Calculated properties

With vdW-DF-cx, we obtain for ordered CaCuSi0.5Ge0.5 in P-6m2 (remark: doubtful: it relaxed to a cell whose proportions differ from the given one's by over 8%) a volume of the conventional unit cell of 117.1 Å³, a number of atoms in the cell of 6 and a volume per atom of 19.51 Å³.
Calculations on strontium aluminum oxide (Sr2Al2O5) in Ima2 with rigid-ion Morse (force field) yield a volume of the conventional unit cell (Z = 4) of 451.2 Å³.
Calculations on lithium strontium iron nitride (Li3Sr3Fe4N6) in P1 with GGA-PBE yield a volume of the conventional unit cell (Z = 1) of 239.5 Å³ and a volume per atom of 14.97 Å³.
Calculations on chromium tantalum telluride (CrTa4Te4) in Pbam with r2SCAN+rVV10 yield a volume of the conventional unit cell of 947.9 Å³ and a number of atoms in the cell of 36.
With r²SCAN, we obtain for intermetallic HfPd4Au4 in I4/mmm a volume of the conventional unit cell of 296.8 Å³ and a number of atoms in the cell of 18.
With PET-OMAD-S (machine-learned potential), we obtain for intermetallic La2HfScGa4 in P4/mmm a volume of the conventional unit cell (8 atoms) of 170.7 Å³.
Calculations on scandium yttrium oxide (ScYO3) in P21/m with r²SCAN yield a volume of the conventional unit cell of 139.8 Å³ and a number of atoms in the cell of 10.
Calculations on barium aluminum germanide (Ba7Al4Ge9) in Fmm2 with r²SCAN yield a volume of the conventional unit cell of 2331 Å³ and a number of formula units Z of 4.